Within DFT-r2SCAN, CsPdO6Br (P312) is found to have a static dielectric constant ε0 of 8.5.